According to r²SCAN, cubic La₆Mg₂N (space group No. 225) has a unscreened plasma energy of free electrons of 2.86 eV, a lowest plasmon of 10.80 eV, a plasmonic quality −ε1/ε2 at 633 nm of 0.64, a sunlight absorbed by an opaque piece of 39 %, a daylight through a 10 nm film of 34 % and a mean interband ε2 from 800 to 2500 nm of 37.